Simulation summary

Within r²SCAN+rVV10, GePSeS glass (atomic ratio Ge:P:Se:S = 30:10:20:40) (remark: a learned potential made the glass; this method failed its lab check; its conductivities tend to be low) is found to have a κAF(600 K) of 0.203 W/(m·K).
Ge–Se–S glass (32 at.% Ge, 43 at.% Se and 25 at.% S) was studied in r²SCAN+rVV10 (remark: a learned potential made the glass; this method failed its lab check; its conductivities tend to be low), where its κAF(100 K) equals 0.132 W/(m·K), its κAF(150 K) equals 0.143 W/(m·K), its κAF(200 K) equals 0.149 W/(m·K), its κAF(250 K) equals 0.152 W/(m·K), its κAF(400 K) equals 0.155 W/(m·K) and its κAF(500 K) equals 0.156 W/(m·K).
Within r²SCAN+rVV10, BN glass (atomic ratio B:N = 50:50, mass density 2.735 g cm⁻³) (remark: a learned potential made the glass; this method failed its lab check; its conductivities tend to be low) is found to have a κAF(100 K) of 0.455 W/(m·K), a κAF(150 K) of 0.843 W/(m·K), a κAF(200 K) of 1.24 W/(m·K), a κAF(250 K) of 1.61 W/(m·K), a κAF(400 K) of 2.42 W/(m·K) and a κAF(500 K) of 2.75 W/(m·K).
Within r²SCAN+rVV10, Sb–Te–Se glass (20 at.% Sb, 43 at.% Te and 37 at.% Se) (remark: a learned potential made the glass; this method failed its lab check; its conductivities tend to be low) is found to have a κAF(100 K) of 0.141 W/(m·K), a κAF(150 K) of 0.147 W/(m·K), a κAF(200 K) of 0.149 W/(m·K), a κAF(250 K) of 0.150 W/(m·K), a κAF(400 K) of 0.152 W/(m·K) and a κAF(500 K) of 0.152 W/(m·K).
Sn–Se glass (6 at.% Sn and 94 at.% Se) was studied in r²SCAN+rVV10 (remark: a learned potential made the glass; this method failed its lab check; its conductivities tend to be low), where its κAF(100 K) equals 0.119 W/(m·K), its κAF(150 K) equals 0.124 W/(m·K), its κAF(200 K) equals 0.126 W/(m·K), its κAF(250 K) equals 0.127 W/(m·K), its κAF(400 K) equals 0.128 W/(m·K) and its κAF(500 K) equals 0.129 W/(m·K).
amorphous Ge32As12Se28Te28 was studied in r²SCAN+rVV10 (remark: a learned potential made the glass; this method failed its lab check; its conductivities tend to be low), where its κAF(600 K) equals 0.144 W/(m·K).
Within r²SCAN+rVV10, SiYCaON glass (30 at.% Si, 6.1 at.% Y, 4.5 at.% Ca, 30.9 at.% O and 28.5 at.% N) (remark: a learned potential made the glass; this method failed its lab check; its conductivities tend to be low) is found to have a κAF(600 K) of 1.12 W/(m·K).
Within r²SCAN+rVV10, calcium silicon aluminum oxide glass (Si/(Ca+Si+Al) = 0.38, Al/(Ca+Si+Al) = 0.22) (remark: a learned potential made the glass; this method failed its lab check; its conductivities tend to be low) is found to have a κAF(100 K) of 0.469 W/(m·K), a κAF(150 K) of 0.637 W/(m·K), a κAF(200 K) of 0.745 W/(m·K), a κAF(250 K) of 0.818 W/(m·K), a κAF(400 K) of 0.937 W/(m·K) and a κAF(500 K) of 0.977 W/(m·K).